Task: estimate the r²SCAN result for tetragonal TiErGe [P4/nmm].
Answer: Im ε_inter at ħω = 0.5 eV 18, Im ε_inter at ħω = 0.75 eV 17, Im ε_inter at ħω = 1 eV 18, Im ε_inter at ħω = 1.25 eV 21, Im ε_inter at ħω = 1.5 eV 19 and Im ε_inter at ħω = 2 eV 18

Q: What does r²SCAN give for trigonal Zn6AuHf2 [P-3m1]?
A: The Im ε_inter at ħω = 3 eV is 13 and the Im ε_inter at ħω = 5 eV is 9.3.

Task: estimate the r²SCAN result for monoclinic Pd8P2S [C2/m].
Answer: Im ε_inter at ħω = 3 eV 12 and Im ε_inter at ħω = 5 eV 6.3

Task: estimate the r²SCAN result for orthorhombic Rh5CaSb2 [Immm].
Answer: Im ε_inter at ħω = 0.5 eV 78, Im ε_inter at ħω = 0.75 eV 42, Im ε_inter at ħω = 1 eV 29, Im ε_inter at ħω = 1.25 eV 33, Im ε_inter at ħω = 1.5 eV 30 and Im ε_inter at ħω = 2 eV 23

Q: What does r²SCAN give for YZrRu4 [F-43m]?
A: The Im ε_inter at ħω = 3 eV is 13 and the Im ε_inter at ħω = 5 eV is 9.4.

Task: estimate the r²SCAN result for RuPdGa2 [Fm-3m].
Answer: Im ε_inter at ħω = 0.5 eV 35, Im ε_inter at ħω = 0.75 eV 28, Im ε_inter at ħω = 1 eV 22, Im ε_inter at ħω = 1.25 eV 20, Im ε_inter at ħω = 1.5 eV 17 and Im ε_inter at ħω = 2 eV 14

Q: What does r²SCAN give for cubic ZnAuHfMg [F-43m]?
A: The Im ε_inter at ħω = 0.5 eV is 0.72, the Im ε_inter at ħω = 0.75 eV is 16, the Im ε_inter at ħω = 1 eV is 38, the Im ε_inter at ħω = 1.25 eV is 35, the Im ε_inter at ħω = 1.5 eV is 21 and the Im ε_inter at ħω = 2 eV is 12.

Task: estimate the r²SCAN result for orthorhombic AlNi3Y3 [Cmcm].
Answer: Im ε_inter at ħω = 3 eV 11 and Im ε_inter at ħω = 5 eV 4.9

Task: estimate the r²SCAN result for orthorhombic Al2ZnPdLa [Imm2].
Answer: Im ε_inter at ħω = 3 eV 8.7 and Im ε_inter at ħω = 5 eV 8.3

Q: What does r²SCAN give for Ba2Pd6InP [R-3m]?
A: The Im ε_inter at ħω = 0.5 eV is 37, the Im ε_inter at ħω = 0.75 eV is 40, the Im ε_inter at ħω = 1 eV is 33, the Im ε_inter at ħω = 1.25 eV is 24, the Im ε_inter at ħω = 1.5 eV is 18 and the Im ε_inter at ħω = 2 eV is 15.

Task: estimate the r²SCAN result for monoclinic AlPt5Sc6 [P2/m].
Answer: Im ε_inter at ħω = 3 eV 6.3 and Im ε_inter at ħω = 5 eV 15

Task: estimate the r²SCAN result for Y3PdCu2 [P4/mmm].
Answer: Im ε_inter at ħω = 0.5 eV 64, Im ε_inter at ħω = 0.75 eV 37, Im ε_inter at ħω = 1 eV 22, Im ε_inter at ħω = 1.25 eV 15, Im ε_inter at ħω = 1.5 eV 10 and Im ε_inter at ħω = 2 eV 6.5